Calculated properties

yttrium borate [Pnma, orthorhombic] | DFT (r2SCAN) | net moment: 0.00 μB per formula unit
Ga2GeO5 [Pnnm] | DFT (r2SCAN) | net moment: 0.00 μB per formula unit
Zr2Fe7 [C2/m, monoclinic] | DFT (r2SCAN) | net moment: 15.6 μB per formula unit
TiZrSeO5 [Pm, monoclinic] | EV93 | net moment: 0.07 μB per formula unit
SrFeTeO6 [C2, monoclinic] | r2SCAN+U (remark: the magnetic order is undecided) | net moment: 4.00 μB per formula unit
stibioclaudetite (SbAsO3) | rev-vdW-DF2 | net moment: 0.00 μB per formula unit
ThWB4 [Cmmm] | DFT (r2SCAN) | net moment: 0.00 μB per formula unit
calcium silicon nitride [Cc, monoclinic] | r2SCAN+rVV10 | net moment: 0.00 μB per formula unit
Bi2Au4O5 [Pnna, orthorhombic] | B3LYP | net moment: 0.00 μB per formula unit
CaIr2Be2 [C2/m, monoclinic] | DFT (r2SCAN) | net moment: 0.00 μB per formula unit
Cr3N [C2221, orthorhombic] | DFT (r2SCAN) | net moment: 0.00 μB per formula unit
LaCuNb2O7Br [P4/mmm, tetragonal] | r2SCAN+U | net moment: 0.00 μB per formula unit
Ta2Ni3Zn [P63/mmc, hexagonal] | DFT (r2SCAN) (remark: the magnetic order is undecided) | net moment: 1.77 μB per formula unit
Ca3Al2Si6 [P-3m1, trigonal] | DFT (r2SCAN) | net moment: 0.00 μB per formula unit
Al3Si2C2N3 [R3m, rhombohedral] | HSEsol | net moment: 0.00 μB per formula unit
Ba2TmNbO6 [Fm-3m] | DFT (r2SCAN) (remark: 4f moments left out) | net moment: 0.00 μB per formula unit
CsPbAlTe3 [Cmcm] | DFT (r2SCAN) | net moment: 0.00 μB per formula unit
potassium nitrate [R-3m, rhombohedral] | r2SCAN+rVV10 | net moment: 0.00 μB per formula unit
LuCo [Pm-3m, cubic] | DFT (r2SCAN) | net moment: 0.00 μB per formula unit
HfGeF8 [Pmma] | r2SCAN+rVV10 | net moment: 0.00 μB per formula unit
La2Mn12P7 [P-6, hexagonal] | DFT (r2SCAN) | net moment: 0.00 μB per formula unit
AgCuF4 [P21, monoclinic] | DFT (r2SCAN) | net moment: 0.00 μB per formula unit
Lu3Mn9Ni2 [Immm, orthorhombic] | DFT (PBE) (remark: another spin order may be lower) | net moment: 1.30 μB per formula unit
TaCrCo [Imma, orthorhombic] | DFT (r2SCAN) | net moment: 0.00 μB per formula unit